DFT-r2SCAN predicts that Ba2NdO6Sb in R-3, No. 148 (for T = 300 K) has a phononic part of the thermal conductivity for heat flow along the crystallographic a axis of 1.4 W m⁻¹ K⁻¹, a lattice thermal conductivity along the b axis of 1.4 W m⁻¹ K⁻¹ and a κ_ph ∥ c of 1.5 W m⁻¹ K⁻¹.